{"compound": "KLi4Sb4", "space_group": "Immm", "method": "r²SCAN+rVV10, for the best-conducting or the mean polarisation", "energy of the lowest-lying plasmon mode for the most conducting or the mean polarization [eV]": 12.91}
{"compound": "Cr3Si-type Nb3Sb", "method": "r²SCAN, for the best-conducting or the mean polarisation", "energy of the lowest-lying plasmon mode for the most conducting or the mean polarization [eV]": 20.69}
{"compound": "Pd2PtGa6", "space_group": "P-3m1", "method": "r²SCAN, for the best-conducting or the mean polarisation", "remark": "above a zero of ε1 at 2.91 eV that is too damped to count", "energy of the lowest-lying plasmon mode for the most conducting or the mean polarization [eV]": 14.83}
{"compound": "ThZn2", "space_group": "P6/mmm", "method": "r²SCAN, for the best-conducting or the mean polarisation", "remark": "above a zero of ε1 at 1.22 eV that is too damped to count", "energy of the lowest-lying plasmon mode for the most conducting or the mean polarization [eV]": 13.59}
{"compound": "LuHfSbTe", "space_group": "R3m", "system": "wavelength: 800, thickness: 10", "method": "PBEsol, for the best-conducting or the mean polarisation", "energy of the lowest-lying plasmon mode for the most conducting or the mean polarization [eV]": 16.86}
{"compound": "NbSeS", "space_group": "Cm", "method": "r²SCAN, for the best-conducting or the mean polarisation", "remark": "above a zero of ε1 at 2.58 eV that is too damped to count", "energy of the lowest-lying plasmon mode for the most conducting or the mean polarization [eV]": 21.04}
{"compound": "zirconium trichloride", "space_group": "P63/mcm", "system": "wavelength: 633, thickness: 10", "method": "PBE, for the best-conducting or the mean polarisation", "energy of the lowest-lying plasmon mode for the most conducting or the mean polarization [eV]": 2.16}
{"compound": "Pd2InTe", "space_group": "Fm-3m", "method": "r²SCAN+rVV10, for the best-conducting or the mean polarisation", "energy of the lowest-lying plasmon mode for the most conducting or the mean polarization [eV]": 10.68}
{"compound": "YSeS", "space_group": "Cmcm", "method": "r²SCAN+rVV10, for the best-conducting or the mean polarisation", "energy of the lowest-lying plasmon mode for the most conducting or the mean polarization [eV]": 2.78}
{"compound": "Sr3Pt", "space_group": "I4/mcm", "system": "wavelength: 633, thickness: 10", "method": "PBE, for the best-conducting or the mean polarisation", "energy of the lowest-lying plasmon mode for the most conducting or the mean polarization [eV]": 7.82}
{"compound": "NaCaTa2N4", "space_group": "R-3m", "method": "r²SCAN+rVV10, for the best-conducting or the mean polarisation", "energy of the lowest-lying plasmon mode for the most conducting or the mean polarization [eV]": 1.41}
{"compound": "LiBiSb2", "space_group": "P-3m1", "system": "wavelength: 350, thickness: 10", "method": "PBEsol, for the best-conducting or the mean polarisation", "energy of the lowest-lying plasmon mode for the most conducting or the mean polarization [eV]": 4.66}
{"compound": "BaAl6Ge2", "space_group": "P4/mmm", "system": "wavelength: 354, thickness: 10", "method": "r²SCAN, for the best-conducting or the mean polarisation", "energy of the lowest-lying plasmon mode for the most conducting or the mean polarization [eV]": 13.18}
{"compound": "In3NbS2", "space_group": "P-6m2", "method": "r²SCAN, for the best-conducting or the mean polarisation", "energy of the lowest-lying plasmon mode for the most conducting or the mean polarization [eV]": 9.51}
{"compound": "KCd2", "space_group": "Fd-3m", "system": "wavelength: 800, thickness: 10", "method": "PBEsol, for the best-conducting or the mean polarisation", "energy of the lowest-lying plasmon mode for the most conducting or the mean polarization [eV]": 6.87}
{"compound": "Sc3MgZr4Pt8", "space_group": "Pm-3m", "system": "wavelength: 633, thickness: 10", "method": "PBEsol, for the best-conducting or the mean polarisation", "remark": "above a zero of ε1 at 2.49 eV that is too damped to count", "energy of the lowest-lying plasmon mode for the most conducting or the mean polarization [eV]": 12.40}